Simulation summary

Compound  Space group  System  Functional  Result
monoclinic Ge4SeS3  No. 6  free holes  HSE06 with spin–orbit coupling  Seebeck coefficient (1e+18 cm⁻³ doping, 600 K) 626 uV/K; Seebeck coefficient (1e+19 cm⁻³ doping, 600 K) 430 uV/K; Seebeck coefficient (1e+20 cm⁻³ doping, 600 K) 245 uV/K; Seebeck coefficient (1e+21 cm⁻³ doping, 600 K) 104 uV/K
orthorhombic Ca2(PO4)Cl  No. 57  for T = 600 K  DFT (r2SCAN)  ω at 50% κph accumulation (100 nm grains) 87 cm-1; ω at 90% κph accumulation (100 nm grains) 289 cm-1